With r²SCAN+U, we obtain for triclinic Sn2FeMgO6 (P1, No. 1) a cell volume V (Z = 1) of 115.1 Å³. Calculations on monoclinic Ta3Ba2O8 (C2/m, No. 12) with PET-OMat-S (machine-learned potential) (remark: doubtful: it relaxed to a cell whose proportions differ from the given one's by over 8%) yield a unit-cell volume of 413.1 Å³ and a number of atoms in the cell of 26. With r²SCAN, we obtain for orthorhombic CoTa (Pmma, No. 51) a cell volume V of 166.3 Å³ and a number of formula units Z of 6. With PBE+U, we obtain for monoclinic Al2Fe2SrO7 (C2/c, No. 15) a volume of the unit cell (Z = 4) of 695.0 Å³.